{"formula": "SrRhPd2B", "sg": "P4/mmm", "xc": "DFT-r2SCAN", "volume of the unit cell [Å³]": 79.85, "number of atoms in the cell": 5}
{"formula": "Li5Mn4O10", "sg": "C2", "xc": "r2SCAN+U", "volume of the unit cell (38 atoms) [Å³]": 339.0, "volume per atom [Å³]": 8.920}
{"formula": "MgGe2S2Se", "sg": "Immm", "xc": "DFT-PBEsol", "volume of the unit cell [Å³]": 234.9, "number of formula units Z": 2}
{"formula": "BFO", "sg": "Pm", "xc": "DFT-HSE06", "volume of the unit cell [Å³]": 68.20, "number of formula units Z": 1, "volume per atom [Å³]": 13.64}
{"formula": "Zr4VN5", "sg": "R-3m", "xc": "DFT-r2SCAN", "volume of the unit cell (hexagonal axes) [Å³]": 342.1, "number of formula units Z": 3}
{"formula": "lanthanum(III) sulfide", "sg": "Fddd", "xc": "DFT-PBEsol", "volume of the unit cell [Å³]": 2458, "number of atoms in the cell": 80, "volume per atom [Å³]": 30.73}
{"formula": "Cu6MoO8", "sg": "Pm-3", "xc": "DFT-r2SCAN", "volume of the unit cell [Å³]": 160.3, "number of formula units Z": 1}
{"formula": "Sr2LaWO6", "sg": "C2/m", "xc": "DFT-PBEsol", "volume of the unit cell [Å³]": 295.6, "number of formula units Z": 2}
{"formula": "GdPb2Sn3", "sg": "P-42_1m", "xc": "PBE+U", "volume of the unit cell [Å³]": 507.6, "number of atoms in the cell": 12}
{"formula": "Nb12MnIr3", "sg": "Fm-3", "xc": "DFT-r2SCAN", "volume of the unit cell [Å³]": 1091, "number of atoms in the cell": 64, "volume per atom [Å³]": 17.04}
{"formula": "MgZnPI", "sg": "Pmm2", "xc": "MACE-MPA-0 (machine-learned potential)", "volume of the unit cell [Å³]": 114.7, "number of formula units Z": 1, "volume per atom [Å³]": 28.67}
{"formula": "KCs3BrICl2", "sg": "P4/mmm", "xc": "DFT-PBEsol", "volume of the unit cell [Å³]": 355.0, "number of formula units Z": 1, "volume per atom [Å³]": 44.38}